PET-OMat-S (machine-learned potential) predicts that K3VO4 (Imm2, #44) has a lowest ω_opt(Γ) (< 0 if imaginary) of -133.0 cm^-1. PET-MAD-S 1.6 (machine-learned potential) predicts that Ca2AuO2Cl (R-3m, #166) has a lowest ω_opt(Γ) (< 0 if imaginary) of 74.02 cm^-1, a direction-averaged lattice contribution to the thermal conductivity at 300 K of 4.858 W m⁻¹ K⁻¹, a κ_lat ⊥ c at 300 K of 5.574 W m⁻¹ K⁻¹, a c-axis component of the lattice thermal conductivity tensor at 300 K of 3.425 W m⁻¹ K⁻¹ and a direction-averaged lattice contribution to the thermal conductivity at 300 K with every element isotopically pure of 4.923 W m⁻¹ K⁻¹. HSE06+D3(BJ) gives ZrPt3S8 (P-3m1) (on the lattice of Hf3ZrS8) a lowest ω_opt(Γ) (< 0 if imaginary) of -89.99 cm^-1. r²SCAN gives PNO (P-4, #81) a lowest ω_opt(Γ) (< 0 if imaginary) of 87.62 cm^-1, a direction-averaged lattice contribution to the thermal conductivity at 300 K of 39.74 W m⁻¹ K⁻¹, a κ_lat ⊥ c at 300 K of 43.84 W m⁻¹ K⁻¹, a c-axis component of the lattice thermal conductivity tensor at 300 K of 31.54 W m⁻¹ K⁻¹ and a direction-averaged lattice contribution to the thermal conductivity at 300 K with every element isotopically pure of 39.78 W m⁻¹ K⁻¹.